Simulation summary

CaC₆ [R3̄m, rhombohedral] by r2SCAN with the coupling to phonons -> linear specific heat coefficient γ_el (r2SCAN, incl. any SOC correction) 6.09 mJ/(mol K²)
Cu₂CaLiCl₆ [P1̄, triclinic] by r2SCAN+U -> d_NN(Cu–Cl) 2.23 Å, d_NN(Li–Cl) 2.49 Å, d_NN(Ca–Cl) 2.67 Å
gallium tantalate [Pna2₁, orthorhombic], (0 1 0) surface, 4.6 Å slab by r²SCAN -> surface IP 8.37 eV
Pb₄AuRb₃ [Pmmn, orthorhombic], (0 1 0) surface, top layer half a layer of Rb, then Pb, from the bulk band edges by HSE (remark: The ionisation energy lies outside the usual range, so it may be wrong) -> surface IP 1.63 eV
Sn₂ZnMg₂ [Ibam, orthorhombic] by r²SCAN -> E_f -0.03 eV/atom
ZrMg₂O₄ [C2/m, monoclinic] by r²SCAN -> VB1–VB2 splitting 0.23 eV
Cr₄Se₃S₃ [R3, rhombohedral] by r²SCAN -> mean onsite force constant of the chromium atoms 166 N/m, mean onsite force constant of the selenium atoms 142 N/m, mean onsite force constant of the sulfur atoms 144 N/m
palladium diantimonide [Pnnm, orthorhombic] by r²SCAN -> K_0 93 GPa
CuNaO [I4/mmm, tetragonal] by r²SCAN -> modulus of rigidity 24.6 GPa, Young's modulus 63.8 GPa, Poisson's ratio σ 0.30, density 3.82 g/cm3, bulk modulus 51.9 GPa, universal elastic anisotropy index 0.83
α-antimony(III) telluride, substitutional magnesium impurity at the antimony site (Mg(Sb)) by r2SCAN+rVV10 with HSE06 band edges -> charge-state transition level (0/−) referenced to the VBM 0.00 eV, charge-state transition level (0/−) under the CBM 0.43 eV
In₆AuAgTi₈ [I4/mmm, tetragonal] by mBEEF (remark: doubtful: it includes the strain energy of another functional's geometry) -> E_f -0.28 eV/atom
polar orthorhombic hafnia [Pca2₁, orthorhombic], defect pair of a substitutional yttrium impurity at the hafnium site and a substitutional tantalum impurity at the hafnium site (Y(Hf)–Ta(Hf)) by HSE (remark: some electrons of Ta_Hf–Y_Hf(-5) may be the host's own; Ta_Hf–Y_Hf(-5) may not be converged; some electrons of Ta_Hf(-4) may be the host's own) -> association energy (Ta(Hf)[4−] + Y(Hf)[−] ⇌ (Ta(Hf)–Y(Hf))[5−], energy released on pairing) -0.40 eV